DFT results

* Pb<sub>4</sub>SSe<sub>2</sub>Te (R3m): PBE0 unit cell volume (hexagonal axes, 24 atoms) 717.1 Å³, volume per atom 29.88 Å³